Simulation summary

With r²SCAN+rVV10, we obtain for a hexagonal Co(10-10)/cubic FeCo(110) stack a work of separation (WoS) of 4.66 J/m2, a shortest film–substrate distance of 2.26 angstrom and a ΔΦ (film relative to the substrate) of -0.157 eV. Calculations on BiCMg<sub>2</sub>Y [#123] with r²SCAN yield a bulk resistivity times mean free path along the axis where the product is largest of 108 ×10⁻¹⁶ Ω m². With PBEsol, we obtain for strontium osmium oxide (SrOs<sub>2</sub>O<sub>6</sub>) [#162] a single-crystal elastic constant C44 of 38.63 GPa, a maximum zone-centre vibrational frequency of the computational cell of 657.2 cm⁻¹, a Poisson's ratio (Voigt–Reuss–Hill average) of 0.341, a polycrystalline longitudinal sound velocity of 4.441 km/s, a polycrystalline transverse sound velocity of 2.183 km/s and an elastic Debye temperature θ<sub>D</sub> of 303.7 K. Calculations on intermetallic Co<sub>3</sub>PtNi<sub>2</sub> [#156] with PET-OMat-S (machine-learned potential) yield a lowest optical phonon frequency at Γ (imaginary shown as negative) of 61.03 cm⁻¹. Calculations on magnesium hafnium carbide (MgHf<sub>2</sub>C) [#166] with PBEsol yield a single-crystal elastic constant C13 of 35.82 GPa, a single-crystal elastic constant C33 of 171.6 GPa, a single-crystal elastic constant C44 of 20.99 GPa, an orientationally averaged unscreened plasma frequency of 3.422 eV, a Drude ħω_p (c-axis component) of 2.529 eV and a bulk resistivity × MFP, directional mean of 18.84 10⁻¹⁶ Ω m². With r²SCAN, we obtain for the (100) surface of Rh3BSn [P4/mbm] (11.4 Å film) an average nearest-neighbor distance of 2.161 angstrom, a height difference between the highest and lowest nuclei in the film of 10.43 angstrom and a closest atom–atom distance of 1.920 angstrom. With r²SCAN, we obtain for MgHfPd2 [Fm-3m] (remark: without LO-TO splitting) a highest optical phonon frequency at Γ of 265 cm⁻¹. Calculations on holes in the valence band of strontium zirconium oxide (SrZrO<sub>3</sub>) [#74] with HSE06 with spin–orbit coupling yield a S at carrier concentration 1e+18 cm⁻³ and T = 900 K of 863 uV/K, a S at carrier concentration 1e+19 cm⁻³ and T = 900 K of 665 uV/K, a S at carrier concentration 1e+20 cm⁻³ and T = 900 K of 467 uV/K and a S at carrier concentration 1e+21 cm⁻³ and T = 900 K of 272 uV/K. Calculations on intermetallic W<sub>2</sub>IrRh [#51] (1/1 superlattice) with AM05 yield an average DOS within approximately ±0.4 eV of the Fermi level of 0.672 states/eV per atom. Calculations on CHfOZr [#160] with r²SCAN yield an EFG tensor eigenvalue V<sub>zz</sub> for Hf of 9.73 ×10²¹ V/m², a hafnium electric field gradient (EFG) asymmetry parameter of 0.00, an absolute value of eQV_zz/h at the hafnium nucleus of 793 MHz, a highest nuclear quadrupole resonance frequency of hafnium of 170 MHz, an EFG tensor eigenvalue V<sub>zz</sub> for Zr of 2.03 ×10²¹ V/m² and a zirconium electric field gradient (EFG) asymmetry parameter of 0.00. Calculations on interstitial H in MgHg3S4 [P-43m] with r²SCAN+rVV10 with HSE06 band edges yield a (+/0) CTL above the VBM of 1.36 eV and a donor ionization energy (+/0) of 0.01 eV. With r²SCAN, we obtain for intermetallic Sr<sub>2</sub>Ag<sub>4</sub>InGa<sub>3</sub> [#115] an EFG tensor eigenvalue V<sub>zz</sub> for Sr of 1.34 ×10²¹ V/m², a strontium electric field gradient (EFG) asymmetry parameter of 0.26, an absolute value of eQV_zz/h at the strontium nucleus of 9.91 MHz, a highest nuclear quadrupole resonance frequency of strontium of 1.64 MHz, an EFG tensor eigenvalue V<sub>zz</sub> for In of -8.82 ×10²¹ V/m² and an indium electric field gradient (EFG) asymmetry parameter of 0.00.